DFT results

formula  symmetry  case  theory  result  measured
marcasite-type osmium diphosphide (OsP2)  -  -  DFT (LDA)  lowest optical phonon at the zone centre (negative if imaginary) 157.1 cm⁻¹; mean linear thermal expansion coefficient at 300 K 4.265 10⁻⁶/K; mean Grüneisen parameter at 300 K 1.243; heat capacity at constant pressure at 300 K 61.98 J/(mol K); entropy at 298.15 K 60.84 J/(mol K)  heat capacity = 71.14 J/(mol K) (orthorhombic, 298 K), standard entropy = 82.01 J/(mol K) (orthorhombic, 298 K)
rock-salt hafnium mononitride (HfN)  -  -  PET-OMAD-S (machine-learned potential)  mean linear thermal expansion coefficient at 300 K 5.549 10⁻⁶/K; mean Grüneisen parameter at 300 K 1.531; heat capacity at constant pressure at 300 K 39.56 J/(mol K); entropy at 298.15 K 45.00 J/(mol K)  linear thermal expansion coefficient = 6.9 10⁻⁶/K (cubic B1, 273 to 1273 K), heat capacity = 40.4 J/(mol K), standard entropy = 45.66 J/(mol K) (298 K)
NaZr2Te3  R3m  -  PET-OMAD, harmonic (on a structure that the potential relaxed and DFT didn't)  ratio of the lowest phonon gap's upper edge to its lower (1 if there is no gap) by a learned potential 1; zero-point energy by a learned potential 25.5 meV per atom; vibrational entropy at 298 K by a learned potential 226.2 J/(mol K); harmonic heat capacity at 298 K by a learned potential 143.4 J/(mol K)  -
Ba2CuO2I  R-3m  -  PET-OMAD-S (machine-learned potential)  lowest optical phonon at the zone centre (negative if imaginary) 39.28 cm⁻¹; mean linear thermal expansion coefficient at 300 K 13.54 10⁻⁶/K; mean Grüneisen parameter at 300 K 1.180; heat capacity at constant pressure at 300 K 137.34 J/(mol K); entropy at 298.15 K 227.34 J/(mol K)  -
LaZnPO  P4/nmm  -  PET-MAD, quasi-harmonic to first order, at constant pressure (on a structure that the potential relaxed and DFT didn't)  heat capacity at constant pressure at 300 K by a learned potential 90.8 J/(mol K)  -
Al2BP3  P3m1  -  DFT (PBEsol)  entropy at 298.15 K 112.80 J/(mol K)  -
Li2NiRu3Si2  P-4m2  -  PBEsol, harmonic  ratio of the lowest phonon gap's upper edge to its lower (1 if there is no gap) by PBEsol 1.34; zero-point energy by PBEsol 53.3 meV per atom; vibrational entropy at 298 K by PBEsol 184.0 J/(mol K); harmonic heat capacity at 298 K by PBEsol 166.4 J/(mol K)  -
Nb4Fe4SbAs3  P-43m  -  DFT (PBEsol)  mean linear thermal expansion coefficient at 300 K 6.515 10⁻⁶/K; mean Grüneisen parameter at 300 K 1.620; heat capacity at constant pressure at 300 K 273.2 J/(mol K); entropy at 298.15 K 310.4 J/(mol K); birefringence (extraordinary less ordinary index) 0.000  -
TaNbC2  I41/amd  -  PBEsol, harmonic, at constant volume  harmonic heat capacity at 298 K by PBEsol 72.8 J/(mol K)  -
zinc-blende cadmium(II) selenide (CdSe)  F-43m  -  DFT (PBE)  mean linear thermal expansion coefficient at 300 K 6.105 10⁻⁶/K; mean Grüneisen parameter at 300 K 0.614; heat capacity at constant pressure at 300 K 48.50 J/(mol K); entropy at 298.15 K 88.18 J/(mol K)  CdSe (P63mc): linear thermal expansion coefficient = 3.8 10⁻⁶/K (300 K), heat capacity = 49.8 J/(mol K) (300 K); CdSe (hexagonal, P63mc): standard entropy = 83.3 J/(mol K) (298 K)
KCdBi  P4/nmm  -  PET-OMAD-S (machine-learned potential)  entropy at 298.15 K 152.58 J/(mol K)  -
Hf2TiB6  R-3m  -  PET-OMAD-S (machine-learned potential)  mean linear thermal expansion coefficient at 300 K 5.989 10⁻⁶/K; mean Grüneisen parameter at 300 K 1.442; heat capacity at constant pressure at 300 K 146.25 J/(mol K); entropy at 298.15 K 118.98 J/(mol K)  -
Sn3PbTe4  Pm-3m  -  DFT (PBEsol)  mean linear thermal expansion coefficient at 300 K 19.23 10⁻⁶/K; mean Grüneisen parameter at 300 K 2.174; heat capacity at constant pressure at 300 K 204.40 J/(mol K); entropy at 298.15 K 410.56 J/(mol K)  -
LiPtH2  P4/mmm  element: H  PBEsol, harmonic, at constant volume  harmonic heat capacity at 298 K by PBEsol 65.6 J/(mol K)  -
InGe7  P-43m  element: In  PBEsol, harmonic  ratio of the lowest phonon gap's upper edge to its lower (1 if there is no gap) by PBEsol 1; zero-point energy by PBEsol 29.1 meV per atom; vibrational entropy at 298 K by PBEsol 295.2 J/(mol K); mean frequency of In's vibrations by PBEsol 115 cm⁻¹; mean force constant of In by PBEsol 123 N/m; root-mean-square displacement of In along one axis at 0 K by PBEsol 0.0442 Å  -
NbRu2Al  P4/mmm  -  DFT (PBEsol)  lowest optical phonon at the zone centre (negative if imaginary) 159.1 cm⁻¹; mean linear thermal expansion coefficient at 300 K 6.593 10⁻⁶/K; thermal expansion coefficient across the c axis at 300 K 6.422 10⁻⁶/K; thermal expansion coefficient along the c axis at 300 K 6.936 10⁻⁶/K; mean Grüneisen parameter at 300 K 1.796; heat capacity at constant pressure at 300 K 92.60 J/(mol K)  -